Calculated properties

cubic Tl4AcNp3O12 in Im-3m was studied in r2SCAN meta-GGA, where its E_above_hull equals 43 meV per atom, its crystal binding energy relative to isolated atoms equals 5.48 eV/atom, its D_calc equals 9.55 g cm⁻³ and its spin-orbit-corrected formation energy per atom equals -2.521 eV/atom.

Within r²SCAN+rVV10, BaIn2ThBr8 in Pmmm is found to have an E_above_hull of 67 meV per atom, a crystal binding energy relative to isolated atoms of 3.79 eV/atom, a D_calc of 4.90 g cm⁻³ and a spin-orbit-corrected formation energy per atom of -1.638 eV/atom.

Within r²SCAN+rVV10, monoclinic Ca5Sn3Br16 in Cm is found to have an E_above_hull of 26 meV per atom, a crystal binding energy relative to isolated atoms of 3.61 eV/atom, a D_calc of 3.74 g cm⁻³ and a spin-orbit-corrected formation energy per atom of -1.716 eV/atom.

orthorhombic Ta2Ni3S8 in Pbam was studied in r2SCAN meta-GGA, where its E_above_hull equals 0.0 meV per atom, its crystal binding energy relative to isolated atoms equals 4.99 eV/atom, its D_calc equals 5.37 g cm⁻³ and its spin-orbit-corrected formation energy per atom equals -0.869 eV/atom.

Within r²SCAN+rVV10, PdTcBr6 in C2/m is found to have an E_above_hull of 45 meV per atom, a crystal binding energy relative to isolated atoms of 2.96 eV/atom and a D_calc of 4.87 g cm⁻³.

Within r2SCAN meta-GGA, Sr5La6Ta4O24 in C2/c is found to have an E_above_hull of 0.0 meV per atom, a crystal binding energy relative to isolated atoms of 6.87 eV/atom, a D_calc of 7.04 g cm⁻³ and a spin-orbit-corrected formation energy per atom of -3.472 eV/atom.

BaCu(PO4)Cl in P212121 was studied in r2SCAN meta-GGA, where its E_above_hull equals 0.0 meV per atom, its crystal binding energy relative to isolated atoms equals 5.09 eV/atom and its D_calc equals 4.40 g cm⁻³.

monoclinic Rb3AlO3 in C2/m was studied in r2SCAN meta-GGA, where its E_above_hull equals 0.0 meV per atom, its crystal binding energy relative to isolated atoms equals 4.16 eV/atom and its D_calc equals 4.04 g cm⁻³.